- RbLi2(BH4)3 [P6222], holes: r²SCAN with spin–orbit coupling thermopower at 600 K for a doping level of 1e+18 cm⁻³ 706 μV/K, thermopower at 600 K for a doping level of 1e+19 cm⁻³ 508 μV/K, thermopower at 600 K for a doping level of 1e+20 cm⁻³ 313 μV/K, thermopower at 600 K for a doping level of 1e+21 cm⁻³ 150 μV/K
- BaTiOF4 [Pbcm], electrons: r²SCAN with spin–orbit coupling (remark: The electrons are so heavy that they may hop rather than move in bands, which the calculation assumes) thermopower at 600 K for a doping level of 1e+18 cm⁻³ -779 μV/K, thermopower at 600 K for a doping level of 1e+19 cm⁻³ -580 μV/K, thermopower at 600 K for a doping level of 1e+20 cm⁻³ -381 μV/K, thermopower at 600 K for a doping level of 1e+21 cm⁻³ -176 μV/K
- strontium calcium phosphide (Sr2CaP4) [Fdd2], negative charge carriers (e⁻): HSE06 with spin–orbit coupling thermopower at 600 K for a doping level of 1e+18 cm⁻³ -623 μV/K, thermopower at 600 K for a doping level of 1e+19 cm⁻³ -425 μV/K, thermopower at 600 K for a doping level of 1e+20 cm⁻³ -237 μV/K, thermopower at 600 K for a doping level of 1e+21 cm⁻³ -89 μV/K
- KVO2(SeO4)·3H2O [P21], electrons: HSE06 with spin–orbit coupling thermopower at 600 K for a doping level of 1e+18 cm⁻³ -779 μV/K, thermopower at 600 K for a doping level of 1e+19 cm⁻³ -581 μV/K, thermopower at 600 K for a doping level of 1e+20 cm⁻³ -382 μV/K, thermopower at 600 K for a doping level of 1e+21 cm⁻³ -182 μV/K
- copper gold aluminum oxide (CuAuAl2O4) [P-6m2], negative charge carriers (e⁻): r²SCAN with spin–orbit coupling (remark: The undoped crystal's own electrons and holes change the coefficient by 10 μV/K or more up to 10¹⁸ per cm³ at 900 K, and the second set's often at heavier doping and lower temperature too. Those values hang on the gap, and on giving electrons and holes the same relaxation time. r2SCAN usually makes a gap too narrow. HSE06 gives these bands a gap of 2.11 eV) thermopower at 600 K for a doping level of 1e+18 cm⁻³ -576 μV/K, thermopower at 600 K for a doping level of 1e+19 cm⁻³ -379 μV/K, thermopower at 600 K for a doping level of 1e+20 cm⁻³ -192 μV/K, thermopower at 600 K for a doping level of 1e+21 cm⁻³ -49 μV/K
- strontium lanthanum gold sulfide (SrLaAuS3) [Cmcm], negative charge carriers (e⁻): r²SCAN with spin–orbit coupling thermopower at 600 K for a doping level of 1e+18 cm⁻³ -473 μV/K, thermopower at 600 K for a doping level of 1e+19 cm⁻³ -285 μV/K, thermopower at 600 K for a doping level of 1e+20 cm⁻³ -152 μV/K, thermopower at 600 K for a doping level of 1e+21 cm⁻³ -75 μV/K
- Ca4Se3S [P4/mmm], electrons: HSE06 with spin–orbit coupling thermopower at 600 K for a doping level of 1e+18 cm⁻³ -579 μV/K, thermopower at 600 K for a doping level of 1e+19 cm⁻³ -382 μV/K, thermopower at 600 K for a doping level of 1e+20 cm⁻³ -193 μV/K, thermopower at 600 K for a doping level of 1e+21 cm⁻³ -60 μV/K
- Sr6Se5S [C2/m], holes: r²SCAN with spin–orbit coupling thermopower at 600 K for a doping level of 1e+18 cm⁻³ 608 μV/K, thermopower at 600 K for a doping level of 1e+19 cm⁻³ 410 μV/K, thermopower at 600 K for a doping level of 1e+20 cm⁻³ 221 μV/K, thermopower at 600 K for a doping level of 1e+21 cm⁻³ 84 μV/K
- Ca4BiNTe [Cmcm], negative charge carriers (e⁻): HSE06 with spin–orbit coupling thermopower at 600 K for a doping level of 1e+18 cm⁻³ -451 μV/K, thermopower at 600 K for a doping level of 1e+19 cm⁻³ -258 μV/K, thermopower at 600 K for a doping level of 1e+20 cm⁻³ -97 μV/K
- Ca3MgO4 [Cmmm], holes: HSE06 with spin–orbit coupling thermopower at 600 K for a doping level of 1e+18 cm⁻³ 741 μV/K, thermopower at 600 K for a doping level of 1e+19 cm⁻³ 543 μV/K, thermopower at 600 K for a doping level of 1e+20 cm⁻³ 348 μV/K, thermopower at 600 K for a doping level of 1e+21 cm⁻³ 170 μV/K
- BeGeSb2 [I-42d], electrons: r²SCAN with spin–orbit coupling (remark: The undoped crystal's own electrons and holes change the coefficient by 10 μV/K or more up to 10¹⁹ per cm³ at 300 K, up to 10¹⁹ at 600 K and up to 10²⁰ at 900 K, and the second set's often at heavier doping and lower temperature too. Those values, of which some even have their sign reversed, hang on the gap, and on giving electrons and holes the same relaxation time. r2SCAN usually makes a gap too narrow. HSE06 gives these bands a gap of 0.36 eV) thermopower at 600 K for a doping level of 1e+18 cm⁻³ 19 μV/K, thermopower at 600 K for a doping level of 1e+19 cm⁻³ -39 μV/K, thermopower at 600 K for a doping level of 1e+20 cm⁻³ -128 μV/K, thermopower at 600 K for a doping level of 1e+21 cm⁻³ -71 μV/K
- Ge3F8 [P21/c], negative charge carriers (e⁻): r²SCAN with spin–orbit coupling thermopower at 600 K for a doping level of 1e+18 cm⁻³ -698 μV/K, thermopower at 600 K for a doping level of 1e+19 cm⁻³ -500 μV/K, thermopower at 600 K for a doping level of 1e+20 cm⁻³ -303 μV/K, thermopower at 600 K for a doping level of 1e+21 cm⁻³ -115 μV/K
- ZnC2O4N4H6 [Pc], negative charge carriers (e⁻): HSE06 with spin–orbit coupling thermopower at 600 K for a doping level of 1e+18 cm⁻³ -671 μV/K, thermopower at 600 K for a doping level of 1e+19 cm⁻³ -473 μV/K, thermopower at 600 K for a doping level of 1e+20 cm⁻³ -276 μV/K, thermopower at 600 K for a doping level of 1e+21 cm⁻³ -99 μV/K
- CaSi7N10 [Pc], negative charge carriers (e⁻): HSE06 with spin–orbit coupling thermopower at 600 K for a doping level of 1e+18 cm⁻³ -507 μV/K, thermopower at 600 K for a doping level of 1e+19 cm⁻³ -311 μV/K, thermopower at 600 K for a doping level of 1e+20 cm⁻³ -134 μV/K, thermopower at 600 K for a doping level of 1e+21 cm⁻³ -29 μV/K
- SrTaAsO6 [P312], negative charge carriers (e⁻): HSE06 with spin–orbit coupling thermopower at 600 K for a doping level of 1e+18 cm⁻³ -546 μV/K, thermopower at 600 K for a doping level of 1e+19 cm⁻³ -349 μV/K, thermopower at 600 K for a doping level of 1e+20 cm⁻³ -167 μV/K, thermopower at 600 K for a doping level of 1e+21 cm⁻³ -53 μV/K
- Bi2Ge2Te5 [R3m], holes: HSE06 with spin–orbit coupling thermopower at 600 K for a doping level of 1e+19 cm⁻³ 14 μV/K, thermopower at 600 K for a doping level of 1e+20 cm⁻³ 41 μV/K, thermopower at 600 K for a doping level of 1e+21 cm⁻³ 24 μV/K
- cesium platinum hydride (Cs3PtH5) [P4/mbm], negative charge carriers (e⁻): r²SCAN with spin–orbit coupling thermopower at 600 K for a doping level of 1e+18 cm⁻³ -633 μV/K, thermopower at 600 K for a doping level of 1e+19 cm⁻³ -435 μV/K, thermopower at 600 K for a doping level of 1e+20 cm⁻³ -242 μV/K, thermopower at 600 K for a doping level of 1e+21 cm⁻³ -81 μV/K
- calcium platinum germanide (CaPtGe2) [Immm], holes: r²SCAN with spin–orbit coupling (remark: The undoped crystal's own electrons and holes change the coefficient by 10 μV/K or more up to 10²¹ per cm³ at 300 K, up to 10²¹ at 600 K and up to 10²¹ at 900 K, and the second set's often at heavier doping and lower temperature too. Those values, of which some even have their sign reversed, hang on the overlap, and on giving electrons and holes the same relaxation time. HSE06 gives these bands no gap) thermopower at 600 K for a doping level of 1e+18 cm⁻³ -11 μV/K, thermopower at 600 K for a doping level of 1e+19 cm⁻³ -11 μV/K, thermopower at 600 K for a doping level of 1e+20 cm⁻³ -11 μV/K, thermopower at 600 K for a doping level of 1e+21 cm⁻³ -14 μV/K
- Ba(ClO4)2·3H2O [P63/m], negative charge carriers (e⁻): HSE06 with spin–orbit coupling thermopower at 600 K for a doping level of 1e+18 cm⁻³ -500 μV/K, thermopower at 600 K for a doping level of 1e+19 cm⁻³ -304 μV/K, thermopower at 600 K for a doping level of 1e+20 cm⁻³ -129 μV/K
- titanium iron platinum antimonide (Ti2FePtSb2) [I-42d], holes: HSE06 with spin–orbit coupling thermopower at 600 K for a doping level of 1e+18 cm⁻³ 765 μV/K, thermopower at 600 K for a doping level of 1e+19 cm⁻³ 567 μV/K, thermopower at 600 K for a doping level of 1e+20 cm⁻³ 373 μV/K, thermopower at 600 K for a doping level of 1e+21 cm⁻³ 196 μV/K
- Zn3(AsO4)2·4H2O [P-1], holes: r²SCAN with spin–orbit coupling (remark: The holes are so heavy that they may hop rather than move in bands, which the calculation assumes) thermopower at 600 K for a doping level of 1e+18 cm⁻³ 820 μV/K, thermopower at 600 K for a doping level of 1e+19 cm⁻³ 621 μV/K, thermopower at 600 K for a doping level of 1e+20 cm⁻³ 423 μV/K, thermopower at 600 K for a doping level of 1e+21 cm⁻³ 224 μV/K
- hafnium titanium oxide (HfTiO4) [Cmmm], negative charge carriers (e⁻): r²SCAN with spin–orbit coupling thermopower at 600 K for a doping level of 1e+18 cm⁻³ -744 μV/K, thermopower at 600 K for a doping level of 1e+19 cm⁻³ -546 μV/K, thermopower at 600 K for a doping level of 1e+20 cm⁻³ -354 μV/K, thermopower at 600 K for a doping level of 1e+21 cm⁻³ -180 μV/K
- barium zirconium nitride (Ba4ZrN4) [P-1], negative charge carriers (e⁻): r²SCAN with spin–orbit coupling thermopower at 600 K for a doping level of 1e+18 cm⁻³ -598 μV/K, thermopower at 600 K for a doping level of 1e+19 cm⁻³ -401 μV/K, thermopower at 600 K for a doping level of 1e+20 cm⁻³ -211 μV/K, thermopower at 600 K for a doping level of 1e+21 cm⁻³ -69 μV/K
- Ba3In2O5F2 [I4/mmm], negative charge carriers (e⁻): HSE06 with spin–orbit coupling thermopower at 600 K for a doping level of 1e+18 cm⁻³ -471 μV/K, thermopower at 600 K for a doping level of 1e+19 cm⁻³ -277 μV/K, thermopower at 600 K for a doping level of 1e+20 cm⁻³ -108 μV/K
- Ca5Te4S [Immm], negative charge carriers (e⁻): HSE06 with spin–orbit coupling thermopower at 600 K for a doping level of 1e+18 cm⁻³ -570 μV/K, thermopower at 600 K for a doping level of 1e+19 cm⁻³ -373 μV/K, thermopower at 600 K for a doping level of 1e+20 cm⁻³ -184 μV/K, thermopower at 600 K for a doping level of 1e+21 cm⁻³ -59 μV/K
- alpha-KHF2 [I4/mcm], electrons: HSE06 with spin–orbit coupling thermopower at 600 K for a doping level of 1e+18 cm⁻³ -510 μV/K, thermopower at 600 K for a doping level of 1e+19 cm⁻³ -314 μV/K, thermopower at 600 K for a doping level of 1e+20 cm⁻³ -136 μV/K
- yavapaiite-type BaSn(PO4)2, holes: r²SCAN with spin–orbit coupling thermopower at 600 K for a doping level of 1e+18 cm⁻³ 761 μV/K, thermopower at 600 K for a doping level of 1e+19 cm⁻³ 563 μV/K, thermopower at 600 K for a doping level of 1e+20 cm⁻³ 365 μV/K, thermopower at 600 K for a doping level of 1e+21 cm⁻³ 174 μV/K
- SmMgIn intermetallic [P-62m], negative charge carriers (e⁻): HSE thermopower at 600 K for a doping level of 1e+18 cm⁻³ -18 μV/K, thermopower at 600 K for a doping level of 1e+19 cm⁻³ -18 μV/K, thermopower at 600 K for a doping level of 1e+20 cm⁻³ -19 μV/K, thermopower at 600 K for a doping level of 1e+21 cm⁻³ -29 μV/K
- KBrF6 [R-3m], electrons: HSE06 with spin–orbit coupling thermopower at 600 K for a doping level of 1e+18 cm⁻³ -816 μV/K, thermopower at 600 K for a doping level of 1e+19 cm⁻³ -618 μV/K, thermopower at 600 K for a doping level of 1e+20 cm⁻³ -419 μV/K, thermopower at 600 K for a doping level of 1e+21 cm⁻³ -221 μV/K
- Bi4GeTe6S [P-3m1], electrons: HSE06 with spin–orbit coupling thermopower at 600 K for a doping level of 1e+18 cm⁻³ -46 μV/K, thermopower at 600 K for a doping level of 1e+19 cm⁻³ -126 μV/K, thermopower at 600 K for a doping level of 1e+20 cm⁻³ -87 μV/K
- AgInGeTe4 [I-4], holes: r²SCAN with spin–orbit coupling (remark: The undoped crystal's own electrons and holes change the coefficient by 10 μV/K or more up to 10¹⁸ per cm³ at 900 K, and the second set's often at heavier doping and lower temperature too. Those values hang on the gap, and on giving electrons and holes the same relaxation time. r2SCAN usually makes a gap too narrow. HSE06 gives these bands a gap of 1.10 eV) thermopower at 600 K for a doping level of 1e+18 cm⁻³ 556 μV/K, thermopower at 600 K for a doping level of 1e+19 cm⁻³ 363 μV/K, thermopower at 600 K for a doping level of 1e+20 cm⁻³ 186 μV/K, thermopower at 600 K for a doping level of 1e+21 cm⁻³ 73 μV/K
- NbSe2Br2 [P-1], negative charge carriers (e⁻): HSE06 with spin–orbit coupling thermopower at 600 K for a doping level of 1e+18 cm⁻³ -695 μV/K, thermopower at 600 K for a doping level of 1e+19 cm⁻³ -497 μV/K, thermopower at 600 K for a doping level of 1e+20 cm⁻³ -301 μV/K, thermopower at 600 K for a doping level of 1e+21 cm⁻³ -120 μV/K